Computed values

cubic TiVMn$_2$ in Fm$\bar{3}$m, no. 225 by r²SCAN => net magnetic moment per formula unit 0.86 μB
HfIrPt in Pnma by r²SCAN => net magnetic moment per formula unit 0.00 μB
CeCuGe in P63/mmc by r²SCAN => net magnetic moment per formula unit 1.03 μB
triclinic MgSnP$_2$Se$_6$ in P$\bar{1}$, no. 2 by r²SCAN => net magnetic moment per formula unit 0.00 μB
rhombohedral InGa$_{15}$As$_{12}$P$_4$ in R3m, no. 160 by r²SCANh => net magnetic moment per formula unit 0.00 μB
Na5CaDy3Cl16 in P2 by r²SCAN+rVV10 (remark: 4f moments left out) => net magnetic moment per formula unit 0.00 μB
triclinic Ag$_{16}$BiGa$_{15}$Te$_8$S$_{24}$ in P1, no. 1 by r²SCANh => net magnetic moment per formula unit 0.00 μB
monoclinic Fe$_2$PdPtTe$_8$ in C2/m, no. 12 by GGA-PBEsol (remark: another spin order may be lower) => net magnetic moment per formula unit 1.47 μB
rhombohedral CoNi$_3$ in R$\bar{3}$m, no. 166 by r²SCAN => net magnetic moment per formula unit 3.94 μB
tetragonal NaMg$_2$Pt$_2$ in I4/mmm, no. 139 by r²SCAN => net magnetic moment per formula unit 0.00 μB
tetragonal MnGeP$_2$ in I$\bar{4}$2d, no. 122 by r²SCAN0 (remark: in its own antiferromagnetic order) => net magnetic moment per formula unit 0.00 μB
orthorhombic KIn$_3$C$_2$ in Pmmm, no. 47 by r²SCAN => net magnetic moment per formula unit 0.00 μB
Li2Ca2N in R-3m by r²SCAN+rVV10 => net magnetic moment per formula unit 0.00 μB
hexagonal GdPt$_2$Sn in P6$_3$/mmc, no. 194 by r²SCAN => net magnetic moment per formula unit 7.19 μB
rhombohedral CoZrO$_3$ in R$\bar{3}$, no. 148 by HSE12s (remark: another spin order may be lower) => net magnetic moment per formula unit 3.0 μB
monoclinic Zr$_5$O$_3$ in C2/c, no. 15 by r²SCAN => net magnetic moment per formula unit 0.00 μB
monoclinic Li$_2$Al$_2$SiS$_6$ in Cc, no. 9 by r²SCAN => net magnetic moment per formula unit 0.00 μB
tetragonal MgVRh$_4$Ga$_2$ in P4/mmm, no. 123 by DFT-LDA (remark: other calculations of this phase find no net moment) => net magnetic moment per formula unit 0.57 μB
CuNiCoO4 in Imma by r²SCAN+U => net magnetic moment per formula unit 0.00 μB
cubic perovskite SrRhO$_3$ by r²SCAN => net magnetic moment per formula unit 1.32 μB
Co3Al in Fm-3m by r²SCAN => net magnetic moment per formula unit 4.9 μB
orthorhombic FeAsSe in Pmn2$_1$, no. 31 by r²SCAN => net magnetic moment per formula unit 0.00 μB
monoclinic Ba$_3$Fe$_2$Si$_4$O$_{14}$ in C2, no. 5 by r²SCAN => net magnetic moment per formula unit 0.00 μB
cubic GdFe$_4$Sb$_{12}$ in Im$\bar{3}$, no. 204 by PBE+U (remark: another spin order may be lower) => net magnetic moment per formula unit 6.02 μB